Computed values

## orthorhombic nickel arsenide Ni5As in Cmmm, orthorhombic
HSE results
computed bandgap energy: 0.0 eV

## orthorhombic ordered W0.5Mo0.5Rh in Pmm2, orthorhombic
r²SCAN results
modulus of elasticity in shear: 146 GPa
E: 378 GPa
Poisson ratio: 0.29
volumetric mass density: 13.9 g/cc
K: 300 GPa
Ranganathan–Ostoja-Starzewski anisotropy index: 0.21